Calculated properties

| Compound | Symmetry | System | Method | Remark | Result |
|---|---|---|---|---|---|
| KYO$_2$ | R$\bar{3}$m | electrons as charge carriers | HSE06+SOC | - | Seebeck coefficient at 600 K (doping 1e+18 per cm³) -639 μV/K; Seebeck coefficient at 600 K (doping 1e+19 per cm³) -442 μV/K; Seebeck coefficient at 600 K (doping 1e+20 per cm³) -249 μV/K; Seebeck coefficient at 600 K (doping 1e+21 per cm³) -93 μV/K |
| sodium pentasulfide | Pnma | electrons as charge carriers | HSE06+SOC | - | Seebeck coefficient at 600 K (doping 1e+18 per cm³) -732 μV/K; Seebeck coefficient at 600 K (doping 1e+19 per cm³) -534 μV/K; Seebeck coefficient at 600 K (doping 1e+20 per cm³) -336 μV/K; Seebeck coefficient at 600 K (doping 1e+21 per cm³) -146 μV/K |
| Ca3TeSe2 | P-3m1 | electrons | HSE06+SOC | - | Seebeck coefficient at 600 K (doping 1e+18 per cm³) -575 μV/K; Seebeck coefficient at 600 K (doping 1e+19 per cm³) -377 μV/K; Seebeck coefficient at 600 K (doping 1e+20 per cm³) -189 μV/K; Seebeck coefficient at 600 K (doping 1e+21 per cm³) -58 μV/K |
| ScGa$_3$N$_4$ | Cm | electrons as charge carriers | r2SCAN+SOC | - | Seebeck coefficient at 600 K (doping 1e+18 per cm³) -391 μV/K; Seebeck coefficient at 600 K (doping 1e+19 per cm³) -202 μV/K; Seebeck coefficient at 600 K (doping 1e+20 per cm³) -66 μV/K |
| Ca$_2$GaGeN | P2$_1$/m | holes | HSE06+SOC | - | Seebeck coefficient at 600 K (doping 1e+18 per cm³) 313 μV/K; Seebeck coefficient at 600 K (doping 1e+19 per cm³) 292 μV/K; Seebeck coefficient at 600 K (doping 1e+20 per cm³) 131 μV/K |
| Ca$_2$RuH$_6$ | Fm$\bar{3}$m | electrons as charge carriers | HSE06+SOC | - | Seebeck coefficient at 600 K (doping 1e+18 per cm³) -633 μV/K; Seebeck coefficient at 600 K (doping 1e+19 per cm³) -435 μV/K; Seebeck coefficient at 600 K (doping 1e+20 per cm³) -243 μV/K; Seebeck coefficient at 600 K (doping 1e+21 per cm³) -87 μV/K |
| tetragonal potassium azide | - | electrons as charge carriers | HSE06+SOC | - | Seebeck coefficient at 600 K (doping 1e+18 per cm³) -620 μV/K; Seebeck coefficient at 600 K (doping 1e+19 per cm³) -422 μV/K; Seebeck coefficient at 600 K (doping 1e+20 per cm³) -235 μV/K; Seebeck coefficient at 600 K (doping 1e+21 per cm³) -114 μV/K |
| RhSnS | P2$_1$/c | holes | r2SCAN+SOC | The undoped crystal's own electrons and holes change the coefficient by 10 μV/K or more up to 10¹⁸ per cm³ at 300 K, up to 10¹⁹ at 600 K and up to 10²⁰ at 900 K, and the second set's often at heavier doping and lower temperature too. Those values hang on the gap, and on giving electrons and holes the same relaxation time. r2SCAN usually makes a gap too narrow. HSE06 gives these bands a gap of 0.53 eV | Seebeck coefficient at 600 K (doping 1e+18 per cm³) 200 μV/K; Seebeck coefficient at 600 K (doping 1e+19 per cm³) 244 μV/K; Seebeck coefficient at 600 K (doping 1e+20 per cm³) 225 μV/K; Seebeck coefficient at 600 K (doping 1e+21 per cm³) 77 μV/K |